* KSmGeSe4 (P21): r2SCAN+rVV10 electric field gradient (EFG) Vzz at potassium nuclei 0.85 ×10²¹ V/m², EFG asymmetry parameter η at the K site 0.25, K quadrupolar coupling constant CQ (absolute value) 1.23 MHz, max. NQR freq. (K) 0.623 MHz, electric field gradient (EFG) Vzz at germanium nuclei -2.15 ×10²¹ V/m², EFG asymmetry parameter η at the Ge site 0.84